First-principles data

Q: What does r2SCAN meta-GGA give for PrHo3S6 (space group P21/m, monoclinic)?
A: The elastic constant (C11) is 131 GPa, the elastic constant (C12) is 39.4 GPa, the elastic constant (C13) is 57.2 GPa, the elastic constant (C22) is 138 GPa, the elastic constant (C23) is 53.4 GPa and the elastic constant (C33) is 142 GPa.

Task: estimate the r2SCAN+rVV10 result for Y2RhBi (space group P21/m, monoclinic).
Answer: elastic constant (C44) 46.9 GPa, elastic constant (C55) 32.9 GPa, elastic constant (C66) 51.2 GPa, elastic constant (C15) -11.8 GPa, elastic constant (C25) 0.6 GPa and elastic constant (C35) 11.7 GPa